First-principles data

## HgCrCl3 in R-3, #148
HSE06 results
maximum absolute local magnetic moment on Cr (atomic-sphere integration): 2.78 μ_B

## Tl2NiTiO6 in C2/m, #12
HSE06 results
maximum absolute local magnetic moment on Ni (atomic-sphere integration): 1.71 μ_B